Simulation summary

RuMo [Pm-3m, No. 221] was studied in mBEEF, where its cell volume V (2 atoms) equals 29.30 Å³.

Within HSE06+D3, SrO4Br2 [Ccce, No. 68] is found to have a cell volume V (Z = 4) of 501.3 Å³ and a volume per atom of 17.90 Å³.